Q: What does r2SCAN+rVV10 give for NiI<sub>4</sub> in C2/m, no. 12?
A: The unit cell volume (Z = 2) is 334.2 Å³.

Q: What does r2SCAN+rVV10 give for K<sub>2</sub>HgSiTe<sub>4</sub> in I-42m, no. 121?
A: The unit cell volume is 520.2 Å³ and the number of formula units Z is 2.

Q: What does PBE+U give for SrMn<sub>2</sub>O<sub>5</sub> in C2, no. 5?
A: The volume of the conventional unit cell (48 atoms) is 564.5 Å³.

Q: What does DFT (r2SCAN) give for MnZn<sub>3</sub>Te<sub>4</sub> in P-42m, no. 111?
A: The conventional cell volume (8 atoms) is 234.7 Å³.